Calculated properties

PBEsol predicts that tetragonal CoAgNi4Ga2 [I4/mmm] has an energy of mixing from CoNi2Ga and AgNi2Ga in the P4/mmm structure of 43.46 meV/atom, a Poisson's ratio (Hill average) of 0.329, a longitudinal speed of sound in a polycrystal of 5.471 km/s, a transverse speed of sound in a polycrystal of 2.765 km/s and an elastic Debye temperature of 404.5 K.

r2SCAN gives orthorhombic Ba2Ag3In5 [Ibam] a plasma frequency of 3.55 eV, a rms Fermi velocity of 5.14 ×10⁵ m/s, a resistivity times mean free path of 21.6 ×10⁻¹⁶ Ω m², a lowest plasma frequency of 3.02 eV, a highest plasma frequency of 3.94 eV and a resistivity times mean free path along best axis of 17.3 ×10⁻¹⁶ Ω m².

r2SCAN predicts that orthorhombic Ta2VSn [Ama2] has a density of 12.5 g/cm³.

r2SCAN gives cubic CaWF6 [Fm-3m] (remark: doubtful) a lowest optical phonon at the zone centre (negative if imaginary) of 29.13 cm⁻¹.

r2SCAN + SOC gives valence-band holes in rhombohedral AgMgF3 [R-3c] (remark: The holes are so heavy that they may hop rather than move in bands, which the calculation assumes) a highest power factor over relaxation time (300 K) of 24 ×10¹⁰ W/(m K² s), a highest power factor over relaxation time (600 K) of 24 ×10¹⁰ W/(m K² s) and a highest power factor over relaxation time (900 K) of 22 ×10¹⁰ W/(m K² s).

HSE06 gives orthorhombic Cs2Pd3Te4 [Fmmm] a net moment of 0.00 μB/atom.

r2SCAN predicts that rhombohedral V4C3N [R-3m] has a volume of 8.8 Å³/atom.

r2SCAN predicts that Au3Ba/a-Al2O3 (remark: a learned potential made the glass; this method failed a lab check: effective work function on HfO₂) has an effective work function of 3.455 eV.

r2SCAN + SOC predicts that holes in Ba3Te2Se [Immm] has a highest power factor over relaxation time (300 K) of 8.2 ×10¹⁰ W/(m K² s), a highest power factor over relaxation time (600 K) of 25 ×10¹⁰ W/(m K² s) and a highest power factor over relaxation time (900 K) of 39 ×10¹⁰ W/(m K² s).

r2SCAN gives orthorhombic Ba3Nb16O23 [Cmmm] an elastic constant (C11) of 329 GPa, an elastic constant (C12) of 123 GPa, an elastic constant (C13) of 93.5 GPa, an elastic constant (C22) of 336 GPa, an elastic constant (C23) of 90.2 GPa and an elastic constant (C33) of 490 GPa.

r2SCAN predicts that tetragonal LaTcSi [P4/nmm] has an interband ε2 (3 eV) of 14 and an interband ε2 (5 eV) of 11.

r2SCAN+U gives K3CaNi2F9 [P-3m1] an electron density of states mass of 20 m_e, an effective density of conduction states at 300 K of 2.2e+21 per cm³, a distance to the next conduction band of its spin of 0.06 eV and a distance to the next valence band of its spin of 0.00 eV.